LaNaTl2F6 [I4/m, no. 87]; r2SCAN; unit cell volume: 366.3 Å³; number of atoms in the cell: 20
NiSrSi [P2_13, no. 198]; r2SCAN; unit cell volume (12 atoms): 248.5 Å³
Ga4Pd3CoSr2 [P-4m2, no. 115]; PBEsol; unit cell volume (Z = 1): 188.7 Å³; volume per atom: 18.87 Å³
Ti2PbSrO6 [I4mm, no. 107]; MACE-MPA-0 (machine-learned potential); unit cell volume (20 atoms): 254.4 Å³
HgSe [Cmc2_1, no. 36]; LDA; unit cell volume (8 atoms): 225.1 Å³
CrLiSe2 [P-3m1, no. 164]; PET-OMat-S (machine-learned potential); unit cell volume: 74.12 Å³; number of atoms in the cell: 4
Ga5AsSb4 [Cm, no. 8]; r²SCAN+SOC; unit cell volume: 550.9 Å³; number of formula units Z: 2; volume per atom: 27.54 Å³
BaMoPO6 [P312]; PBEsol; unit cell volume: 121.7 Å³; number of formula units Z: 1
AlSiS [R-3m, no. 166]; r²SCAN+rVV10; unit cell volume (hexagonal axes, 18 atoms): 384.3 Å³
Ni6Ru4Co3Fe [Pm, no. 6]; SevenNet-l3i5 (machine-learned potential); unit cell volume: 167.0 Å³; number of atoms in the cell: 14
ZnPS3 [R-3, no. 148]; rVV10; unit cell volume (hexagonal axes): 609.4 Å³; number of formula units Z: 6
FeOs2Ge [Fm-3m, no. 225]; r2SCAN; unit cell volume: 216.0 Å³; number of atoms in the cell: 16
Pb2Mg4SSe5 [P3m1]; PBEsol; unit cell volume: 345.6 Å³; number of atoms in the cell: 12
CdLiKS2 [C2/m, no. 12]; r²SCAN+rVV10; unit cell volume (Z = 4): 488.6 Å³
FeCsO2 [Pca2_1, no. 29]; r²SCAN+U; unit cell volume: 595.5 Å³; number of atoms in the cell: 32; volume per atom: 18.61 Å³
beta-InSe [P6_3/mmc, no. 194]; MACE-MPA-0+D3(BJ) (machine-learned potential); unit cell volume: 242.8 Å³; number of atoms in the cell: 8
ZrSi3O8 [C2, no. 5]; MACE-MPA-0 (machine-learned potential); unit cell volume (Z = 2): 437.7 Å³; volume per atom: 18.24 Å³
TaYO4 [P-4m2, no. 115]; PBEsol; unit cell volume: 67.47 Å³; number of formula units Z: 1
Sr2CrVO6 [Fm-3m]; PBE; unit cell volume: 461.7 Å³; number of atoms in the cell: 40
Ni2WTi [P4/mmm, no. 123]; SevenNet-l3i5 (machine-learned potential); unit cell volume: 53.61 Å³; number of formula units Z: 1
cubic ZrBaO3; HSE06; unit cell volume: 73.65 Å³; number of atoms in the cell: 5; volume per atom: 14.73 Å³
Hf4N [Cmmm, no. 65]; MACE-MPA-0 (machine-learned potential); unit cell volume (10 atoms): 185.6 Å³
Ti4AsN2S [P-6m2, no. 187]; LDA; unit cell volume (8 atoms): 94.75 Å³
W3Ge [Pm-3n, no. 223]; SevenNet-l3i5 (machine-learned potential); unit cell volume: 127.4 Å³; number of atoms in the cell: 8